Simulation summary

RbAu3Se2 [P-3m1] / PET-OMat-S (machine-learned potential) / conventional cell volume (Z = 1) 193.4 Å³
SnCSi6 [P-42m] / GFN1-xTB (tight binding) / conventional cell volume 157.8 Å³ / number of formula units Z 1
PtCrTe2 [C2/m] / DFT (r2SCAN) / unit-cell volume (Z = 2) 189.4 Å³
B20 AuBe / DFT (r2SCAN) / unit cell volume (Z = 4) 103.0 Å³
HfTaV2C4 [C2/m] / PET-MAD-S 1.6 (machine-learned potential) / conventional cell volume 164.7 Å³ / number of atoms in the cell 16 / volume per atom 10.29 Å³
In3GaAsP3 [R3m] / DFT (r2SCAN) / unit cell volume (hexagonal axes) 600.7 Å³ / number of atoms in the cell 24 / volume per atom 25.03 Å³
rhombohedral TiF3 / revPBE+D3 / unit-cell volume (hexagonal axes) 348.5 Å³ / number of atoms in the cell 24
Ca2SnO4 [Pbam] / DFT (r2SCAN) / volume of the unit cell 182.3 Å³ / number of atoms in the cell 14
Lu2YC [R-3m] / r²SCAN+D4 / unit cell volume (hexagonal axes, Z = 6) 563.3 Å³
Na2BaGeTe4 [I-42m] / r²SCAN+rVV10 / unit cell volume (Z = 2) 515.2 Å³ / volume per atom 32.20 Å³
La2Rh3AuSb4 [P-4m2] / DFT (r2SCAN) / unit-cell volume (Z = 1) 224.1 Å³ / volume per atom 22.41 Å³
ScNbS4 [P2/c] / optB88-vdW / cell volume V 251.9 Å³ / number of atoms in the cell 12
HfZr2GeO8 [Amm2] / DFT-PBE / unit cell volume 272.2 Å³ / number of formula units Z 2 / volume per atom 11.34 Å³
BeSiN2 [P-4m2] / DFT (r2SCAN) / unit cell volume (4 atoms) 33.12 Å³ / volume per atom 8.280 Å³
Ti2NbN3 [Immm] / DFT (r2SCAN) / cell volume V 119.3 Å³ / number of formula units Z 2
L12 Ag3Au / DFT-PBEsol / conventional cell volume (Z = 1) 66.67 Å³ / volume per atom 16.67 Å³